First-principles data

At the DFT (r2SCAN) level, Ho2Ni3Si5 (Ibam, orthorhombic) shows an elastic constant C11 of 244 GPa, an elastic constant C12 of 115 GPa, an elastic constant C13 of 97.8 GPa, an elastic constant C22 of 242 GPa, an elastic constant C23 of 92.0 GPa and an elastic constant C33 of 232 GPa.

According to DFT (r2SCAN), Fe3Co (C2/m, monoclinic) has an elastic constant C46 of -14.1 GPa.

At the r²SCAN+rVV10 level, C14H13NO3S (P-1, triclinic) shows an elastic constant C11 of 20.9 GPa, an elastic constant C12 of 3.9 GPa, an elastic constant C13 of 9.3 GPa, an elastic constant C22 of 30.3 GPa, an elastic constant C23 of 7.2 GPa and an elastic constant C33 of 24.7 GPa.

At the DFT (r2SCAN) level, marcasite-type iron diphosphide (Pnnm, orthorhombic) shows an elastic constant C44 of 115 GPa, an elastic constant C55 of 215 GPa and an elastic constant C66 of 211 GPa.

At the DFT (r2SCAN) level, ZnInGa2 (P2_1/m, monoclinic) (remark: elastically unstable) shows an elastic constant C11 of 82.9 GPa, an elastic constant C12 of 28.8 GPa, an elastic constant C13 of 49.5 GPa, an elastic constant C22 of 75.7 GPa, an elastic constant C23 of 53.1 GPa and an elastic constant C33 of 85.9 GPa.

At the DFT (r2SCAN) level, Li4Ta3NbO12 (R3, rhombohedral) shows an elastic constant C11 of 232 GPa, an elastic constant C12 of 57.2 GPa, an elastic constant C13 of 81.1 GPa, an elastic constant C33 of 274 GPa, an elastic constant C44 of 84.7 GPa and an elastic constant C14 of 1.3 GPa.

At the r²SCAN+rVV10 level, C2H9GaN2 (Cc, monoclinic) shows an elastic constant C11 of 16.4 GPa, an elastic constant C12 of 3.4 GPa, an elastic constant C13 of 2.6 GPa, an elastic constant C22 of 25.2 GPa, an elastic constant C23 of 6.8 GPa and an elastic constant C33 of 17.4 GPa.

According to DFT (r2SCAN), AuInS2 (R-3m) has an elastic constant C11 of 81.1 GPa, an elastic constant C12 of 36.7 GPa, an elastic constant C13 of 54.9 GPa, an elastic constant C33 of 251 GPa, an elastic constant C44 of 5.4 GPa and an elastic constant C14 of 6.3 GPa.

At the r²SCAN+U level, Cr2TiO5 (C2/c, monoclinic) shows an elastic constant C11 of 294 GPa, an elastic constant C12 of 128 GPa, an elastic constant C13 of 136 GPa, an elastic constant C22 of 392 GPa, an elastic constant C23 of 138 GPa and an elastic constant C33 of 369 GPa.

According to DFT (r2SCAN), Nb2IrSi2 (C2/m) has an elastic constant C46 of -0.7 GPa.

At the DFT (r2SCAN) level, Mg4Pd3Au2 (C2/m, monoclinic) shows an elastic constant C44 of 53.7 GPa, an elastic constant C55 of 31.4 GPa, an elastic constant C66 of 58.6 GPa, an elastic constant C15 of 28.6 GPa, an elastic constant C25 of -11.1 GPa and an elastic constant C35 of -12.2 GPa.

At the DFT (r2SCAN) level, YFe2GaC (Cmcm, orthorhombic) shows an elastic constant C44 of 46.1 GPa, an elastic constant C55 of 98.2 GPa and an elastic constant C66 of 68.6 GPa.

At the DFT (r2SCAN) level, LaFeZnAl2 (P4/mmm, tetragonal) shows an elastic constant C11 of 207 GPa, an elastic constant C12 of 0.2 GPa, an elastic constant C13 of 10.7 GPa, an elastic constant C33 of 211 GPa, an elastic constant C44 of 29.9 GPa and an elastic constant C66 of 27.9 GPa.

At the DFT (r2SCAN) level, La2PN (P2/c, monoclinic) shows an elastic constant C44 of 35.0 GPa, an elastic constant C55 of 42.5 GPa, an elastic constant C66 of 19.5 GPa, an elastic constant C15 of -6.8 GPa, an elastic constant C25 of 1.4 GPa and an elastic constant C35 of 3.3 GPa.

According to r²SCAN+U and HSE06, CrZrTaO6 (P4_2nm, tetragonal) has an elastic constant C11 of 285 GPa, an elastic constant C12 of 196 GPa, an elastic constant C13 of 157 GPa, an elastic constant C33 of 462 GPa, an elastic constant C44 of 106 GPa and an elastic constant C66 of 216 GPa.

At the DFT (r2SCAN) level, BaLa2Ag3 (P4/mmm, tetragonal) shows an elastic constant C11 of 56.5 GPa, an elastic constant C12 of 35.1 GPa, an elastic constant C13 of 33.3 GPa, an elastic constant C33 of 63.6 GPa, an elastic constant C44 of 16.2 GPa and an elastic constant C66 of 21.2 GPa.